Simulation summary

YScSe3 in R3; r²SCAN+rVV10; mean phonon frequency ⟨ω⟩ for Y atoms 145 cm^-1; mean phonon frequency ⟨ω⟩ for Sc atoms 196 cm^-1; mean phonon frequency ⟨ω⟩ for Se atoms 138 cm^-1
GeSe in Cmcm; r²SCAN+rVV10; average Bader volume per Ge atom 18.9 Å³; average Bader volume per Se atom 26.5 Å³
rhombohedral ordered NaI0.5Cl0.5 in No. 166; r²SCAN+rVV10; electron density-of-states effective mass 0.37 m₀; CB effective density of states at 300 K 5.7e+18 per cm³; E_CB2 − E_CB1 2.05 eV; mh 1.6 m₀; hole density-of-states effective mass 4.4 m₀; effective density of states in the valence band at 300 K 2.4e+20 per cm³
triclinic Hf2Nb3S12V3 in No. 1; r²SCAN-L (remark: doubtful: it includes the strain energy of another functional's geometry); energy of mixing ΔE_mix (reference states: HfNb3S6 and HfV3S6, both in space group R-3) 6.630 meV/atom